Calculated properties

Task: estimate the r²SCAN result for ScMg2Al (Fm-3m).
Answer: volume 20.1 Å³/atom

Task: estimate the PBE result for BaGd2PtO5 (P4/mbm).
Answer: largest atomic moment 6.77 μB, magnetisation 0.00 T and lead of parallel spins over the best other order -4 meV per magnetic atom

Task: estimate the rSCAN result for LaAl2Ge2 (P-3m1).
Answer: density of states within about 0.2 eV of the Fermi level 0.349 states/eV per atom

Q: What does PBEsol give for zinc-blende GaSb (F-43m) (at 3 GPa)?
A: The volume is 27.1 Å³/atom.

Task: estimate the SCAN result for Mg3In (P63/mmc).
Answer: volume 21.9 Å³/atom

Task: estimate the r²SCAN result for Tl2Ba2O3 (I213).
Answer: density 8.23 g/cm³, energy above competing phases -32 meV/atom and cohesive energy 4.30 eV/atom

Task: estimate the PBE+D3(BJ) result for a 2D sheet of YCBr (C2/m) (2-layer slab).
Answer: cleavage energy 0.25 J/m2

Task: estimate the PBEsol result for magnesium germanium nitride (R3m) (biaxially strained by +1.5% in the (0001) plane, cell otherwise fixed).
Answer: energy relative to the unstrained cell 5.386 meV/atom and mean in-plane stress, positive in tension 4.937 GPa